First-principles data

[r²SCAN with HSE06 band edges] ZnAl2O4 spinel in Fd-3m, interstitial O: zero phonon line (electron capture at charge -1) = 1.47 eV, mean phonon energy (electron capture at charge -1) = 78 meV, classical barrier to nonradiative capture (electron capture at charge -1) = 0.00 eV
[r²SCAN] Pd3YGe2 in #194: energy of formation = -0.75 eV per atom
[r²SCAN] SrRhZn2 in R-3m: states at the Fermi level = 0.42 per eV per atom
[r²SCAN+U] Nb2NiSr3O9 in #164, (01-12)-oriented surface, half a layer of O termination above SrNbO: moment within spheres of topmost atoms (Ni) = 1.67 μB
[r²SCAN+rVV10] In4AsP3 in Amm2: volume = 26.1 Å³ per atom
[HSE06+BSE] ScYO4 in #8, +0.5% biaxial strain in the (001) plane: binding energy of the lowest direct exciton = 1.086 eV, energy of the lowest bright exciton = 4.363 eV, refractive index at 589 nm with excitons = 2.119
[r²SCAN with HSE06 band edges] α-Ga4GeO8, Ga on the Ge site, in the growth that favours it most: formation energy with Fermi level at valence band top (charge +1) = 1.77 eV, formation energy with Fermi level at valence band top (charge 0) = 1.73 eV, formation energy with Fermi level at valence band top (charge -1) = 3.06 eV
[r²SCAN+rVV10] Sr3BiN(110)/BaMg2P2(0001) junction: work of separation = 1.00 J/m², shortest distance across = 2.03 Å, interface dipole = -1.29 eV
[r²SCAN + spin-orbit coupling] MoZnO4 in #14: valence spin splitting = 0.00 meV, valence spin splitting coefficient α = 0.00 eV Å, conduction spin splitting = 0.00 meV, conduction spin splitting coefficient α = 0.00 eV Å
[r²SCAN+U] ZnNi2O5 in #12: field gradient Vzz (Zn) = -8.00 ×10²¹ V/m², field gradient's asymmetry (Zn) = 0.38, quadrupole coupling size (Zn) = 23.6 MHz, highest NQR line (Zn) = 6.89 MHz
[r²SCAN] Ti2N2O in #139: lowest optical phonon at the zone centre (negative if imaginary) = 207.5 cm⁻¹, mean lattice thermal conductivity at 300 K = 25.41 W/(m K), lattice thermal conductivity across the c axis at 300 K = 26.81 W/(m K), lattice thermal conductivity along the c axis at 300 K = 22.60 W/(m K), mean lattice thermal conductivity at 300 K with a single isotope of each element = 25.59 W/(m K)
[r²SCAN+rVV10] NdTe2Se in #63: energy of formation = -1.34 eV per atom
[r²SCAN] LiPdBe4 in F-43m: bulk modulus = 119 GPa
[r²SCAN] NbTaC in #62: energy of formation = -0.63 eV per atom
[r²SCAN] Fe2MoP12 in #60: elastic constant (C44) = 115 GPa, elastic constant (C55) = 129 GPa, elastic constant (C66) = 133 GPa
[r²SCAN] Al7Th2 in #55: field gradient Vzz (Th) = 6.06 ×10²¹ V/m², field gradient's asymmetry (Th) = 0.45, quadrupole coupling size (Th) = 455 MHz, highest NQR line (Th) = 132 MHz
[r²SCAN] Ba3InZr2O9 in P-3m1: log moment slope with log volume = 0.61, hydrostatic bulk modulus = 140 GPa
[r²SCAN with HSE06 band edges] ordoñezite (ZnSb2O6), Pr-for-Zn substitution, in the growth that favours it most (remark: further charges may be stable): formation energy with Fermi level at valence band top (charge 0) = 2.51 eV
[r²SCAN + spin-orbit coupling] Sr2ZnHfS5 in Cmc21: undoped conductivity over relaxation time (900 K) = 0.0017 ×10¹⁸ per Ω m s
[r²SCAN] AgLuO2 in #194: energy of formation = -2.47 eV per atom
[r²SCAN] NaB12CP in #46: mean electron mass = 0.49 electron masses
[r²SCAN] Ca3Al2Se6O18 in #167, at 300 K: median free path (heat carriers) = 42 nm, median speed (heat carriers) = 2.9 km/s, median lifetime (heat carriers) = 13 ps
[r²SCAN] hexagonal InGdO3, at 600 K: median free path (heat carriers) = 56 nm, median speed (heat carriers) = 2.8 km/s, median lifetime (heat carriers) = 15 ps
[rev-vdW-DF2] Hf5S4Se6 in #12: volume = 23.8 Å³ per atom